NaLiTa2S4 in P-3m1 by HSE06 hybrid DFT -> calculated band gap 1.1 eV